Na2ZnSn2S6 (Fdd2, #43); DFT (PBEsol); cell volume V (88 atoms): 2207 Å³; volume per atom: 25.08 Å³
CaSn4O9 (C2, #5); rigid-ion Morse (force field) (remark: doubtful: it relaxed to a cell whose proportions differ from the given one's by over 8%); cell volume V (28 atoms): 448.2 Å³
ScAl(BO3)2 (R-3, #148); DFT (PBE); cell volume V (hexagonal axes): 275.1 Å³; number of formula units Z: 3; volume per atom: 9.170 Å³
C11H8N4 (P21/m); r2SCAN+rVV10; cell volume V (Z = 2): 438.8 Å³
HfOI2 (R3m, #160); vdW-DF-cx; cell volume V (hexagonal axes): 282.6 Å³; number of formula units Z: 3; volume per atom: 23.55 Å³
Ge3MoN3 (P63/mmc, #194); r2SCAN meta-GGA; cell volume V (14 atoms): 187.9 Å³
Cs3Mn3V4O16 (P-1, #2); r2SCAN+U; cell volume V: 436.5 Å³; number of formula units Z: 1; volume per atom: 16.79 Å³
ordered IrGa0.75Al0.25 (P4/mmm, #123); HSE06 hybrid DFT; cell volume V (8 atoms): 109.4 Å³; volume per atom: 13.68 Å³
CoAl12 (Im-3, #204); r2SCAN meta-GGA; cell volume V (Z = 2): 407.9 Å³
Co3Mn (Pm-3m, #221); MACE-MPA-0 (machine-learned potential); cell volume V (Z = 1): 44.94 Å³
Ti5Sn (Cmmm); MACE-MPA-0 (machine-learned potential); cell volume V (12 atoms): 213.6 Å³
Zr11WC12 (C2/m, #12); r2SCAN meta-GGA; cell volume V (48 atoms): 613.0 Å³; volume per atom: 12.77 Å³